First-principles data

HSE06 + spin-orbit coupling gives the junction between InAlP (50% In) and gallium arsenide, coherently strained to (001)-oriented In0.0625Ga0.9375As a hole barrier from the first layer into the second of -0.784 eV, a calculated first layer's gap of 2.185 eV and a calculated second layer's gap of 1.240 eV. When the interface of GaAs with In0.5Al0.5P is measured, the valence band offset is 0.62 eV (GaAs's edge is the higher). a dielectric-dependent hybrid + spin-orbit coupling gives the junction between BaHf0.5Ti0.5O3 and lead hafnate, coherently strained to (001)-oriented BaHf0.5Ti0.5O3 a hole barrier from the first layer into the second of -0.773 eV, a calculated first layer's gap of 4.217 eV and a calculated second layer's gap of 3.584 eV. a dielectric-dependent hybrid + spin-orbit coupling gives Na0.5Ag0.5Ta0.75Nb0.25O3/LaAlO3 on Na0.5Ag0.5Ta0.75Nb0.25O3(001) a hole barrier from the first layer into the second of 0.448 eV, a calculated first layer's gap of 3.134 eV and a calculated second layer's gap of 5.332 eV. HSE06 + spin-orbit coupling predicts that the junction between InAsP (93.75% P) and MgSeTe (6.25% Te), coherently strained to (110)-oriented InP has a hole barrier from the first layer into the second of 1.10 eV, a calculated first layer's gap of 1.31 eV and a calculated second layer's gap of 3.20 eV.